compound; space group; case; theory; result
L12 Co₃V(111); -; Co3V-terminated, with Co3V beneath; r2SCAN; electron work function 4.97 eV
Pd₂CaSb; Pnma, no. 62; -; r2SCAN; "interband imaginary permittivity ε″ at 3 eV 11; interband imaginary permittivity ε″ at 5 eV 5.4"
HgCs₂F₆; P6₃mc, no. 186; -; r2SCAN; "average Bader volume of Cs 34.0 Å^3; average Bader volume of Hg 13.8 Å^3; average Bader volume of F 16.4 Å^3"
Ga₂Ni₂La; I4/mmm, no. 139; -; PBEsol; minimum optical phonon frequency ω_min at the Γ point (imaginary modes negative) 50.70 cm-1
Fm-3m Pt(111) on P42/mnm TaO2(101), fit 2; -; -; r2SCAN+rVV10; "work per unit area to separate the interface into two free surfaces 3.73 J/m²; shortest nearest-neighbour distance across the interface 2.57 Å; Φ(Pt) − Φ(TaO₂) 2.38 eV"
AuPd₄V; Pmmm, no. 47; -; r2SCAN+SOC; "MCA constant 0.35 MJ/m³; MCA energy 0.20 meV per magnetic atom"
CuLaO₂; P6₃/mmc, no. 194; -; r2SCAN; "electron Fröhlich parameter αe 2.46; electron polaron binding energy 114 meV; polaron effective mass m*p (electron) 1.6 m0; mean longitudinal optical phonon energy 45 meV"
TaCo3Ga2; P4/mmm; -; r2SCAN; E_form -0.20 eV per atom